Computed values

We ran r2SCAN on ordered MgCuAs0.75P0.25 (I4mm, no. 107) and found that its theoretical density is 5.235 g/cc, its average nearest-neighbor distance ⟨dNN⟩ is 2.527 Å, its lattice constant a is 5.556 Å, its lattice parameter c is 12.48 Å, its average distance d_avg from As to the 9 nearest atoms is 2.676 Å and its average distance d_avg from P to the 9 nearest atoms is 2.623 Å.
We ran r2SCAN on Al3RuNb12 (Pmmm, no. 47) and found that its ε2 at 0.5 eV excluding the intraband (Drude) term is 134, its ε2 at 0.75 eV excluding the intraband (Drude) term is 74, its ε2 at 1 eV excluding the intraband (Drude) term is 58, its ε2 at 1.25 eV excluding the intraband (Drude) term is 50, its ε2 at 1.5 eV excluding the intraband (Drude) term is 41 and its ε2 at 2 eV excluding the intraband (Drude) term is 31.
We ran HSE06 on the (103) surface of La2Mn2O3Se2 (I4/mmm) (ending in Se over O, from the bulk band edges) and found that its CBM depth below vacuum is 2.28 eV.
We ran HISS on a (11-20)-oriented surface of ordered Sc0.5In0.5N (P3m1, no. 156) (8.9 Å film) and found that its CBM depth below vacuum is 2.85 eV.
When Sn5Au7 (P-1, no. 2) is calculated with r2SCAN, the E_form is -0.04 eV/atom.
When Zn2Ag2Se3 (I-4m2, no. 119) is calculated with r2SCAN+rVV10, the G-modulus is 21 GPa and the elastic modulus is 58 GPa.
When a self-trapped hole polaron in ordered LiTa0.125Nb0.875O3 (R3, no. 146) is calculated with r2SCAN, the energy gain upon self-trapping is 0.76 eV, the level energy relative to the VBM (E − E_VBM) is 2.13 eV and the strain energy of the distorted lattice is 1.37 eV.
We ran B1WC on MgLi2SiS4 (I-4, no. 82) (+2% biaxial strain in the (001) plane, other dimensions held) and found that its calculated energy band gap is 4.50 eV.
When Ga2Sc4N (I4/mmm, no. 139) is calculated with rVV10, the mean density of states in a window of roughly ±0.2 eV centred on EF is 0.599 states/eV per atom.
We ran r2SCAN+rVV10 on In2MgP2 (P63/mmc, no. 194) and found that its E_form is -0.40 eV/atom.
We ran PET-OMat-S (machine-learned potential) on ordered Cd0.6Hg0.4S0.8Te0.2 (Imm2, no. 44) and found that its lowest zone-centre optic mode frequency (negative when imaginary) is 16.89 1/cm.
When Rb4Y3PuSe8 (R-3m) is calculated with r2SCAN+rVV10, the m* of holes parallel to the (001) plane is 8.3 mₑ.
When MoV3O6 (R3, no. 146) is calculated with r2SCAN+U, for one domain at 0 K, the magnitude of the longitudinal piezoelectric coefficient d33 along c is 1.4 pC/N.
We ran r2SCAN+rVV10 on C12H16CdK2N12O16 (C2/m, no. 12) and found that its O 2p orbital occupancy per atom is 4.8, its occupied O 2p band centre relative to the VBM is -2.71 eV, its N 2p orbital occupancy per atom is 4.0, its occupied N 2p band centre relative to the VBM is -4.85 eV, its H 1s orbital occupancy per atom is 0.4 and its occupied H 1s band centre relative to the VBM is -7.08 eV.
We ran r2SCAN on the TiGe2/ZnO(000-1) interface and found that its γ_int is -0.59 J/m2.
When Ti3Pd3Au2 (P4/mmm) is calculated with r2SCAN, the total DOS at the Fermi energy calculated with SOC is 0.74 per eV per atom.